Compound	Symmetry	Method	Result
ZnH2Se2O8	P2_1/c	r2SCAN	second-order elastic constant C46 0.6 GPa
Ir9NiW2	P4/mmm	r2SCAN	second-order elastic constant C11 572 GPa; second-order elastic constant C12 237 GPa; second-order elastic constant C13 239 GPa; second-order elastic constant C33 558 GPa; second-order elastic constant C44 237 GPa; second-order elastic constant C66 272 GPa
Ru3Ta2Sc	P4/mmm	r2SCAN	second-order elastic constant C11 358 GPa; second-order elastic constant C12 163 GPa; second-order elastic constant C13 148 GPa; second-order elastic constant C33 342 GPa; second-order elastic constant C44 88.8 GPa; second-order elastic constant C66 90.3 GPa
SrIrF6	R-3	r2SCAN	second-order elastic constant C11 17.7 GPa; second-order elastic constant C12 6.8 GPa; second-order elastic constant C13 11.7 GPa; second-order elastic constant C33 34.7 GPa; second-order elastic constant C44 16.8 GPa; second-order elastic constant C14 -7.0 GPa
BaNiC2O6	R-3	r2SCAN+U	second-order elastic constant C15 -12.2 GPa
IrCa2Ge2	C2/m	r2SCAN	second-order elastic constant C11 102 GPa; second-order elastic constant C12 48.1 GPa; second-order elastic constant C13 35.6 GPa; second-order elastic constant C22 152 GPa; second-order elastic constant C23 38.7 GPa; second-order elastic constant C33 155 GPa
SnZrSc3	P2_1/m	r2SCAN	second-order elastic constant C44 47.6 GPa; second-order elastic constant C55 38.5 GPa; second-order elastic constant C66 46.2 GPa; second-order elastic constant C15 -8.1 GPa; second-order elastic constant C25 6.7 GPa; second-order elastic constant C35 0.5 GPa
CrMn2S6	C2/m	r2SCAN+rVV10	second-order elastic constant C11 52.0 GPa; second-order elastic constant C12 28.2 GPa; second-order elastic constant C13 45.9 GPa; second-order elastic constant C22 119 GPa; second-order elastic constant C23 30.2 GPa; second-order elastic constant C33 64.7 GPa
cryolite-type ScNa3F6	-	r2SCAN	second-order elastic constant C46 -0.1 GPa
Nd2O2CN2	P-3m1	r2SCAN	second-order elastic constant C11 175 GPa; second-order elastic constant C12 84.7 GPa; second-order elastic constant C13 82.2 GPa; second-order elastic constant C33 203 GPa; second-order elastic constant C44 7.1 GPa; second-order elastic constant C14 -2.5 GPa
TiGdO3Cl	C2/m	r2SCAN	second-order elastic constant C11 184 GPa; second-order elastic constant C12 80.3 GPa; second-order elastic constant C13 68.0 GPa; second-order elastic constant C22 203 GPa; second-order elastic constant C23 55.9 GPa; second-order elastic constant C33 124 GPa
MgBi2F12	P-1	r2SCAN+rVV10	second-order elastic constant C44 22.2 GPa; second-order elastic constant C55 23.8 GPa; second-order elastic constant C66 20.1 GPa; second-order elastic constant C14 -5.7 GPa; second-order elastic constant C15 -3.7 GPa; second-order elastic constant C16 4.1 GPa
Sb2O5	Cmmm	r2SCAN	second-order elastic constant C44 70.2 GPa; second-order elastic constant C55 67.5 GPa; second-order elastic constant C66 26.6 GPa
Ag2C2O5	P1	r2SCAN	second-order elastic constant C24 -8.4 GPa; second-order elastic constant C25 -14.7 GPa; second-order elastic constant C26 -14.0 GPa; second-order elastic constant C34 -10.2 GPa; second-order elastic constant C35 -19.0 GPa; second-order elastic constant C36 -5.7 GPa
Li5AlO4	Pbca	r2SCAN	second-order elastic constant C11 159 GPa; second-order elastic constant C12 54.1 GPa; second-order elastic constant C13 59.0 GPa; second-order elastic constant C22 158 GPa; second-order elastic constant C23 52.9 GPa; second-order elastic constant C33 150 GPa
La4RhAu3	Pmm2	r2SCAN	second-order elastic constant C11 85.5 GPa; second-order elastic constant C12 53.0 GPa; second-order elastic constant C13 62.1 GPa; second-order elastic constant C22 92.7 GPa; second-order elastic constant C23 66.3 GPa; second-order elastic constant C33 108 GPa